Calculated properties

Task: estimate the r²SCAN result for RuSbO4 (space group I4_1md).
Answer: unsigned on-site spin magnetic moment (Ru, w/ SOC) 0.56 Bohr magnetons

Task: estimate the r²SCAN result for Mg3NpN4 (space group I4/mmm).
Answer: unsigned on-site spin magnetic moment (Np, w/ SOC) 0.99 Bohr magnetons

Q: What does r2SCAN+U give for tetragonal K$_{2}$BaPuF$_{8}$ (space group I-4m2)?
A: The unsigned on-site spin magnetic moment (Pu, w/ SOC) is 3.45 Bohr magnetons and the net μ$_{spin}$ (SOC) is 3.85 μB per formula unit.

Q: What does r2SCAN+rVV10 give for tetragonal Np(IO$_{3}$)$_{4}$ (space group P4$_{2}$/n)?
A: The unsigned on-site spin magnetic moment (Np, w/ SOC) is 2.53 Bohr magnetons and the net μ$_{spin}$ (SOC) is 2.87 μB per formula unit.

Q: What does r2SCAN+U give for monoclinic BaW(PO$_{4}$)$_{2}$ (space group C2/m)?
A: The unsigned on-site spin magnetic moment (W, w/ SOC) is 0.90 Bohr magnetons.

Q: What does r²SCAN give for orthorhombic CaZr$_{2}$IrO$_{8}$ (space group Cmmm)?
A: The unsigned on-site spin magnetic moment (Ir, w/ SOC) is 0.95 Bohr magnetons.

Q: What does r2SCAN+rVV10 give for rhombohedral Tl$_{3}$NpSb$_{3}$Se$_{8}$ (space group R-3m)?
A: The unsigned on-site spin magnetic moment (Np, w/ SOC) is 2.93 Bohr magnetons.

Q: What does r²SCAN give for perovskite CaOsO$_{3}$?
A: The unsigned on-site spin magnetic moment (Os, w/ SOC) is 0.85 Bohr magnetons.

Q: What does r²SCAN give for Ba3Mn2IrO9 (space group R-3m)?
A: The unsigned on-site spin magnetic moment (Mn, w/ SOC) is 2.46 Bohr magnetons.

Task: estimate the r²SCAN result for Na2AgPbF8 (space group Cmmm).
Answer: unsigned on-site spin magnetic moment (Ag, w/ SOC) 0.53 Bohr magnetons

Task: estimate the r2SCAN+rVV10 result for tetragonal Cs$_{2}$PuCl$_{4}$ (space group I4/mmm).
Answer: unsigned on-site spin magnetic moment (Pu, w/ SOC) 5.13 Bohr magnetons and net μ$_{spin}$ (SOC) 5.87 μB per formula unit

Q: What does r²SCAN give for Hf5MnCo6 (space group Immm)?
A: The unsigned on-site spin magnetic moment (Hf, w/ SOC) is 0.20 Bohr magnetons, the unsigned on-site spin magnetic moment (Mn, w/ SOC) is 3.82 Bohr magnetons, the unsigned on-site spin magnetic moment (Co, w/ SOC) is 1.34 Bohr magnetons and the net μ$_{spin}$ (SOC) is 9.09 μB per formula unit.

Task: estimate the r2SCAN+U result for CsFeIrO6 (space group P312).
Answer: unsigned on-site spin magnetic moment (Fe, w/ SOC) 3.79 Bohr magnetons and unsigned on-site spin magnetic moment (Ir, w/ SOC) 0.29 Bohr magnetons

Q: What does r²SCAN give for Mn2AsTe (space group P-6m2)?
A: The unsigned on-site spin magnetic moment (Mn, w/ SOC) is 4.04 Bohr magnetons.

Q: What does r²SCAN give for orthorhombic TaCrCo (space group Amm2)?
A: The unsigned on-site spin magnetic moment (Co, w/ SOC) is 1.34 Bohr magnetons and the net μ$_{spin}$ (SOC) is 1.73 μB per formula unit.

Q: What does r²SCAN give for rhombohedral LaCeMg$_{2}$Hg$_{4}$ (space group R-3m)?
A: The unsigned on-site spin magnetic moment (Ce, w/ SOC) is 0.98 Bohr magnetons.

Q: What does r2SCAN+U give for monoclinic Bi$_{2}$NiRhO$_{6}$ (space group P2$_{1}$/c)?
A: The unsigned on-site spin magnetic moment (Ni, w/ SOC) is 1.65 Bohr magnetons, the unsigned on-site spin magnetic moment (Rh, w/ SOC) is 0.27 Bohr magnetons and the net μ$_{spin}$ (SOC) is 1.04 μB per formula unit.

Q: What does r²SCAN give for Cs2TlGdF6 (space group Fm-3m)?
A: The unsigned on-site spin magnetic moment (Gd, w/ SOC) is 6.80 Bohr magnetons and the net μ$_{spin}$ (SOC) is 6.97 μB per formula unit.